DFT results

Within DFT (r2SCAN), ordered Mg$_{0.25}$Zn$_{0.75}$Se (P3m1, #156) is found to have a calculated smallest valence-to-conduction band gap at the same k-point of 2.051 eV. Within DFT (LDA), TiW$_5$Si$_4$ (P4/mmm, #123) is found to have a N(E) within ~0.2 eV of E$_F$ of 0.792 states/eV per atom.